DFT (PBE) predicts that CuGaW$_{2}$O$_{8}$ [P2] has a volume of the conventional unit cell (Z = 1) of 133.1 Å³ and a volume per atom of 11.09 Å³.

r2SCAN+U predicts that CsNiCrF$_{6}$ [Imma] has a volume of the conventional unit cell of 546.8 Å³ and a number of atoms in the cell of 36.

DFT (r2SCAN) gives V$_{2}$Mo$_{5}$ [C2/m] a cell volume (14 atoms) of 208.7 Å³.

DFT (r2SCAN) gives Sr7LaTi2V6O24 [R-3m] a volume of the conventional unit cell (hexagonal axes) of 1385 Å³, a number of atoms in the cell of 120 and a volume per atom of 11.54 Å³.